Computed values

Compound; Symmetry; Case; experimental value; Theory; Remark; Result
tetragonal In3Zr; I4/mmm; -; -; DFT-r2SCAN; -; "colour CIELAB (L*) 82; colour CIELAB (a*) -3; colour CIELAB (b*) -2; colour CIELAB (C*) 3"
monoclinic BiAgBaTe3; P21/m; CB electrons; -; r²SCAN + spin-orbit coupling; The undoped crystal's own electrons and holes change the coefficient by 10 μV/K or more up to 10¹⁹ per cm³ at 600 K and up to 10²⁰ at 900 K, and the second set's often at heavier doping and lower temperature too. Those values hang on the gap, and on giving electrons and holes the same relaxation time. r2SCAN usually makes a gap too narrow. HSE06 gives these bands a gap of 0.54 eV; "highest power factor over relaxation time (300 K) 6.2 ×10¹⁰ W/(m K² s); highest power factor over relaxation time (600 K) 11 ×10¹⁰ W/(m K² s); highest power factor over relaxation time (900 K) 13 ×10¹⁰ W/(m K² s)"
MoIrGeSi; P4mm; -; -; SG4; -; formation energy -0.3 eV/atom
ScPt2Zn2Ga2; R-3m; (0001) surface, 13.8 Å film; -; DFT-r2SCAN; -; density of states within about 0.2 eV of the Fermi level 0.454 states/eV per atom
cubic Na3SbO3; I-43m; point defect Cl(O); -; r²SCAN with HSE06 band edges; -; emission width at 300 K (electron capture at charge +1) 0.53 eV
cubic Cr5GaSe8; F-43m; -; -; DFT-r2SCAN; -; "mean Bader charge (Ga) 1.08 e; mean Bader charge (Cr) 1.20 e; mean Bader charge (Se) -0.89 e"
trigonal Fe3LaSr2O9; P-3m1; biaxially strained by -0.5% in the (0001) plane; -; DFT-r2SCAN; -; magnetic moment 0.8 μB/atom
H-type lanthanum pyrosilicate; P-1; -; -; r²SCAN+U, at the ground state's structure; -; estimated depth of Ce³⁺'s 5d level below the conduction band 1.02 eV
Li2BiMnS4; P2/m; -; -; DFT-r2SCAN; -; site moments (Mn) 3.93 μB
trigonal Cr2PdTe6; P-31m; -; -; r²SCAN+rVV10; -; sizes of spin moments (with spin-orbit coupling, Cr) 3.06 μB
hexagonal strontium monoaluminate; P63; point defect Mo(Al); -; the study of a defect in HSE06 (with r²SCAN's lattice and size correction); -; "defect's donor level by HSE06, below the conduction-band bottom 1.48 eV; defect's acceptor level by HSE06, above the valence-band top 5.24 eV; defect's deepest level by HSE06, from the nearer band edge 2.79 eV"
Ti5Al2C3; R-3m; -; -; DFT-r2SCAN; -; "highest mode slope 3.8 cm-1/GPa; highest mode Gruneisen parameter 0.90; least Gruneisen parameter of modes from 50 cm-1 0.9; bulk modulus 158 GPa"
argyrodite Ag8GeS6; -; -; formation enthalpy = -310 kJ/mol, or -0.214 eV/atom (298 K, EMF); rev-vdW-DF2; it relaxed far from the starting structure; formation energy -0.1 eV/atom
BaCaGe; Pnma; holes; -; r²SCAN + spin-orbit coupling; The undoped crystal's own electrons and holes change the coefficient by 10 μV/K or more up to 10¹⁹ per cm³ at 600 K and up to 10²⁰ at 900 K, and the second set's often at heavier doping and lower temperature too. Those values, of which some even have their sign reversed, hang on the gap, and on giving electrons and holes the same relaxation time. r2SCAN usually makes a gap too narrow. HSE06 gives these bands a gap of 0.68 eV; "Seebeck coefficient at 900 K (doping 1e+18 per cm³) -170 μV/K; Seebeck coefficient at 900 K (doping 1e+20 per cm³) 308 μV/K; Seebeck coefficient at 900 K (doping 1e+21 per cm³) 153 μV/K"
SrMgF4; I41/a; -; -; SevenNet-l3i5 (machine-learned potential); -; formation energy -3.7 eV/atom
AgV2O6; C2/c; -; -; DFT-r2SCAN; elastically unstable; "elastic constant (C11) 62.4 GPa; elastic constant (C12) 35.9 GPa; elastic constant (C13) 31.1 GPa; elastic constant (C22) 39.2 GPa; elastic constant (C23) 12.8 GPa; elastic constant (C33) 72.7 GPa"
NbIr3(110) on MgSe2(110), fit 2; -; -; -; r²SCAN+rVV10; this method failed a lab check: work of separation; work of separation 3.16 J/m²
rhombohedral PbGeF6; R-3; -; -; DFT-r2SCAN; -; "energy above hull 20 meV/atom; cohesive energy 4.16 eV/atom; density 5.53 g/cm³; formation energy with spin-orbit coupling -2.615 eV/atom"
orthorhombic BeCdS2; Pmc21; at a temperature of 300 K; -; DFT-r2SCAN; -; "lattice thermal conductivity within one 100 nm grain (a) 7.7 W/(m K); lattice thermal conductivity within one 100 nm grain (b) 3.3 W/(m K); lattice thermal conductivity within one 100 nm grain (c) 3.3 W/(m K)"
tetragonal NbP2S8; P-4n2; -; -; DFT-r2SCAN; -; "field gradient Vzz (Nb) 4.26 ×10²¹ V/m²; field gradient's asymmetry (Nb) 0.54; quadrupole coupling size (Nb) 33.0 MHz; highest NQR line (Nb) 5.37 MHz; field gradient Vzz (P) -4.00 ×10²¹ V/m²; field gradient's asymmetry (P) 0.63"
hexagonal NiMn4C2As; P-6m2; biaxially strained by +1.6% in the (11-20) plane; -; DFT-r2SCAN; doubtful; volume 11 Å³/atom
rock-salt indium monoarsenide; Fm-3m; -; -; DFT (LDA); -; "density of states within about 0.2 eV of the Fermi level 0.545 states/eV per atom; mean Fermi velocity 8.801 10⁵ m/s"
orthorhombic Ag5SbS4Cl2; Amm2; -; -; r²SCAN + spin-orbit coupling; -; "valence spin splitting 3 meV; conduction spin splitting 0.00 meV; conduction spin splitting coefficient α 0.09 eV Å"
hexagonal Y2O2(CN2) (yttrium oxide carbodiimide); P63/mmc; CB electrons; -; r²SCAN + spin-orbit coupling; -; "Seebeck coefficient at 300 K (doping 1e+18 per cm³) -474 μV/K; Seebeck coefficient at 300 K (doping 1e+19 per cm³) -280 μV/K; Seebeck coefficient at 300 K (doping 1e+20 per cm³) -113 μV/K; Seebeck coefficient at 300 K (doping 1e+21 per cm³) -55 μV/K"